Simulation summary

At the r2SCAN+rVV10 level, a ZrAl3(001)/Mo3Te4(11-20) junction shows a work of separation of 1.45 J/m², a shortest distance across of 2.54 Å and a contact potential of -0.911 eV.
At the r2SCAN+rVV10 level, a film of Cu3Au(111) on BiOCl(001) (remark: this method failed a lab check: a work of adhesion's change between two substrates) shows a work of separation of 0.42 J/m², a work of adhesion (at most twice the metal's surface energy) of 0.42 J/m² and a contact angle of 138 degrees.
According to r2SCAN+rVV10, a HfMo2(100)/Sb2Te(0001) junction has a work of separation of 3.03 J/m², a shortest distance across of 2.81 Å and a contact potential of -0.582 eV.
At the r2SCAN+rVV10 level, a GaP(110)/AlGaAs2(112) [zincblende (110)] junction, lattice match 2 shows a work of separation of 1.94 J/m², a shortest distance across of 2.37 Å and an interface dipole of 0.09 eV.
According to r2SCAN+rVV10, a NiAl(110)/polar orthorhombic ZrO2(100) junction, lattice match 2 (remark: this method failed a lab check: work of separation) has a work of separation of 1.02 J/m².
At the r2SCAN+rVV10 level, an InAs(110)/SrIn2P2(10-10) junction shows a work of separation of 0.72 J/m², a shortest distance across of 2.56 Å and an interface dipole of 0.94 eV.
According to r2SCAN+rVV10, P42/mnm TaO2(110) on P63mc CdS(11-20), fit 2 (remark: this method failed a lab check: work of separation) has a work of separation of 0.731 J/m².
According to r2SCAN+rVV10, a SrO(100)/Ba4As2O(001) junction, lattice match 2 has a work of separation of 0.517 J/m², a shortest distance across of 2.64 Å and an interface dipole of -0.758 eV.
At the r2SCAN+rVV10 level, I-42d ZnSnP2(110) on F-43m CdS(110) shows a work of separation of 1.42 J/m², a shortest distance across of 2.37 Å and an interface dipole of -0.01 eV.
At the r2SCAN+rVV10 level, a stack of two V2Te2O7F2 monolayers shows a work of separation of 0.789 J/m², a shear stiffness of 78.8 GPa/nm and a gap between the layers' outermost nuclei of 0.312 Å.
According to r2SCAN+rVV10, a Cu2GeS3(010)/Y2Ti2O7(110) junction has a work of separation of 0.874 J/m², a shortest distance across of 1.81 Å and an interface dipole of 1.05 eV.
At the r2SCAN+rVV10 level, a CuScO2(11-22)/BaSnO3(100) junction, lattice match 2 shows a work of separation of 2.22 J/m², a shortest distance across of 1.95 Å and an interface dipole of -0.779 eV.
According to r2SCAN+rVV10, a K2PtS2(001)/GeS(001) junction has a work of separation of 0.56 J/m², a shortest distance across of 2.58 Å and an interface dipole of -2.37 eV.
At the r2SCAN+rVV10 level, an AlF3(01-12)/Lu2Ti2O7(100) junction shows a work of separation of 1.49 J/m², a shortest distance across of 1.76 Å and an interface dipole of 1.57 eV.
According to r2SCAN+rVV10, a PtSb(10-11)/MgSe2(100) junction (remark: this method failed a lab check: work of separation) has a work of separation of 0.889 J/m².
At the r2SCAN+rVV10 level, a SrN2O6(100)/Ca2GeO4(010) junction shows a work of separation of 1.09 J/m², a shortest distance across of 2.32 Å and an interface dipole of 1.29 eV.